Simulation summary

r²SCAN predicts that ZnAuSc2 in P4/mmm, no. 123 has a mass density of 7.74 g/cm³, an E_hull (compound itself excluded from the hull) of -8 meV/atom and an electronic density of states at the Fermi level N(E_F) of 0.40 per eV per atom.
rev-vdW-DF2 gives PdS2Cl6 in P-1, no. 2 a mass density of 2.80 g/cm³ and an E_hull (compound itself excluded from the hull) of 2 meV/atom.
r²SCAN gives In2Pt2Ba in P4/nmm, no. 129 a mass density of 10.2 g/cm³.
r²SCAN gives La2Ge2VN5 in P21, no. 4 a mass density of 5.71 g/cm³, an E_hull (compound itself excluded from the hull) of 65 meV/atom and a cohesive energy E_c of 5.44 eV/atom.
r2SCAN+rVV10 predicts that a-La–Ti–Zr–Sc–O (18.2 at.% La, 8.5 at.% Ti, 5.9 at.% Zr, 4.5 at.% Sc and 62.9 at.% O) (remark: a learned potential made the glass) has a ρ of 5.47 g/cm³.
r²SCAN gives Ir3Ni2W3 in Amm2, no. 38 a mass density of 18.64 g/cm³, an E_hull (compound itself excluded from the hull) of 77 meV/atom, a cohesive energy E_c of 7.00 eV/atom and an electronic density of states at the Fermi level N(E_F) of 0.72 per eV per atom.
r²SCAN predicts that CuAs2O6 in C2/c, no. 15 (remark: elastically unstable) has a mass density of 4.48 g/cm³.
r2SCAN+rVV10 predicts that amorphous Si36Al31Ti17Na16 oxide (remark: a learned potential made the glass) has a ρ of 2.684 g/cm³, a modulus of elasticity of 71.835 GPa, an avg. CN of cations of 4.483, an avg. bond length of 1.893 Å and an energy of formation ΔE_f of -3.023 eV/atom.
r²SCAN gives Mg3HgS4 in Pmn21 a mass density of 3.55 g/cm³, an E_hull (compound itself excluded from the hull) of 29 meV/atom and a cohesive energy E_c of 3.47 eV/atom.
r²SCAN predicts that ScGaAl2O6 in Pna21 has a mass density of 4.37 g/cm³, an E_hull (compound itself excluded from the hull) of 35 meV/atom and a cohesive energy E_c of 6.22 eV/atom.
r2SCAN+U+rVV10 predicts that BiCuNi2O6 in Cmmm has a mass density of 7.45 g/cm³ and an E_hull (compound itself excluded from the hull) of 16 meV/atom.
r²SCAN predicts that AuZrY in P21/m, no. 11 has a mass density of 8.71 g/cm³.
r2SCAN+rVV10 gives ErSrBaSbO6 in Cm, no. 8 a mass density of 7.10 g/cm³ and an E_hull (compound itself excluded from the hull) of 15 meV/atom.
r²SCAN gives GaAg2BO4 in I-4, no. 82 a mass density of 6.65 g/cm³, an E_hull (compound itself excluded from the hull) of 77 meV/atom and a cohesive energy E_c of 4.74 eV/atom.
r²SCAN gives Hf36Si17C18Sb in P-6m2, no. 187 a mass density of 10.74 g/cm³, an E_hull (compound itself excluded from the hull) of 123 meV/atom, a cohesive energy E_c of 7.06 eV/atom and an electronic density of states at the Fermi level N(E_F) of 0.35 per eV per atom.
HSE06+D3 predicts that MnRhO5Se in P21/c, no. 14 has a mass density of 5.93 g/cm³.
As measured, YOF (R-3m) has a density of 5.23 g/cm³ (rhombohedral, powder, X-ray density, X-ray diffraction). r2SCAN+rVV10 predicts that rhombohedral yttrium oxyfluoride in R-3m, no. 166 has a mass density of 5.28 g/cm³, an E_hull (compound itself excluded from the hull) of -31 meV/atom and a cohesive energy E_c of 6.96 eV/atom.
GGA-PBEsol gives Nd2TiO5 in P21/c a mass density of 5.84 g/cm³ and an E_hull (compound itself excluded from the hull) of 47 meV/atom.
r2SCAN+rVV10 gives amorphous Si63Al37 oxide (remark: a learned potential made the glass) a ρ of 2.36 g/cm³.
r²SCAN gives Sn5Fe3La2 in P4/mnc, no. 128 a mass density of 7.55 g/cm³, an E_hull (compound itself excluded from the hull) of 176 meV/atom, a cohesive energy E_c of 4.09 eV/atom and an electronic density of states at the Fermi level N(E_F) of 0.55 per eV per atom.
r2SCAN+rVV10 predicts that a-Sn–Zn–O (23.1 at.% Sn, 15.4 at.% Zn and 61.5 at.% O) (remark: a learned potential made the glass) has a ρ of 6.38 g/cm³.
r2SCAN+rVV10 predicts that a-Sn–Zn–O (25.1 at.% Sn, 12.4 at.% Zn and 62.5 at.% O) (remark: a learned potential made the glass) has a ρ of 6.31 g/cm³.
r²SCAN predicts that Ge3SiO8 in P21/c has a mass density of 5.81 g/cm³, an E_hull (compound itself excluded from the hull) of 48 meV/atom and a cohesive energy E_c of 5.32 eV/atom.
r2SCAN+rVV10 predicts that a-Ti–Ta–O (22.9 at.% Ti, 8.9 at.% Ta and 68.2 at.% O) (remark: a learned potential made the glass) has a ρ of 5.27 g/cm³.